Simulation summary

Ir₃CuAl₆ (space group P3m1, trigonal) (+2% biaxial (0001) strain at constant perpendicular cell length) was studied in DFT (r2SCAN), where its average nearest-neighbor distance ⟨dNN⟩ equals 2.513 Å, its shortest bond length from Al to its first coordination sphere equals 2.444 Å and its first-shell Al bond distance (max.) equals 3.234 Å. Y₃Pd (100) (space group Pnma, orthorhombic) (10.4 Å thick) was studied in DFT-PBEsol, where its average nearest-neighbor distance ⟨dNN⟩ equals 2.823 Å, its z_max − z_min of the slab's atomic positions equals 8.978 Å and its shortest interatomic distance equals 2.722 Å. The (10-10) surface of V2ZnN (space group P63/mmc) (9.9 Å film) was studied in DFT (r2SCAN), where its average nearest-neighbor distance ⟨dNN⟩ equals 2.103 Å, its z_max − z_min of the slab's atomic positions equals 8.594 Å and its shortest interatomic distance equals 1.923 Å. stannite Cu₂HgGeTe₄ (100) (space group I4̄2m, tetragonal) (6.1 Å thick) was studied in DFT (r2SCAN), where its average nearest-neighbor distance ⟨dNN⟩ equals 2.518 Å, its z_max − z_min of the slab's atomic positions equals 6.316 Å and its shortest interatomic distance equals 2.472 Å. Within r²SCAN+rVV10, Si₂H₄O₂SSe (space group Pc, monoclinic) (same cell size and shape as Ge₂H₄O₂SSe) is found to have an average nearest-neighbor distance ⟨dNN⟩ of 1.593 Å and an average nearest-neighbor distance at the 2-coordinate Si site of 1.474 Å. Within DFT (r2SCAN), Ti₃Ge (100) (space group Cmcm, orthorhombic) (9.0 Å thick) is found to have an average nearest-neighbor distance ⟨dNN⟩ of 2.649 Å, a z_max − z_min of the slab's atomic positions of 8.627 Å and a shortest interatomic distance of 2.609 Å. Within DFT (r2SCAN), BeMn₃Te₄ (space group P3m1, trigonal) (same cell size and shape as BeCd₃Te₄) is found to have an average nearest-neighbor distance ⟨dNN⟩ of 2.701 Å and an average nearest-neighbor distance at the 4-coordinate Mn site of 2.792 Å. NaZnAsO₄ (space group I4̄, tetragonal) (under uniaxial strain of +2% in the [100] direction, other dimensions fixed) was studied in DFT (r2SCAN), where its average nearest-neighbor distance ⟨dNN⟩ equals 1.830 Å. CrRh (space group Pmma, orthorhombic) ([010], [001] shear strain component = +3.6%) was studied in DFT (r2SCAN), where its average nearest-neighbor distance ⟨dNN⟩ equals 2.534 Å, its shortest bond length from Rh to its first coordination sphere equals 2.534 Å and its first-shell Rh bond distance (max.) equals 2.800 Å. Within DFT-PBEsol, YFe₄Si₂ (100) (space group P4₂/mnm, tetragonal) (3.5 Å thick) is found to have an average nearest-neighbor distance ⟨dNN⟩ of 2.290 Å, a z_max − z_min of the slab's atomic positions of 2.876 Å and a shortest interatomic distance of 2.162 Å. Within DFT (r2SCAN), CSi₇ (space group P4̄m2, tetragonal) (under uniaxial strain of +3% in the [110] direction, other dimensions fixed) is found to have an average nearest-neighbor distance ⟨dNN⟩ of 2.241 Å, a shortest bond length from C to its first coordination sphere of 2.103 Å and a first-shell C bond distance (max.) of 2.103 Å. AlTeS (space group P2₁/c, monoclinic) ([010], [001] shear strain component = +3%) was studied in DFT (r2SCAN), where its average nearest-neighbor distance ⟨dNN⟩ equals 2.482 Å, its shortest bond length from S to its first coordination sphere equals 2.410 Å and its first-shell S bond distance (max.) equals 2.427 Å.